Calculated properties

* Gd4PtCd (F-43m), 155Gd Mössbauer spectrum: r2SCAN mean isomer shift against a source in SmPd3 0.13 mm/s
* orthorhombic Gd3OsO7 (Amm2), 155Gd Mössbauer parameters: r2SCAN mean isomer shift against a source in SmPd3 0.55 mm/s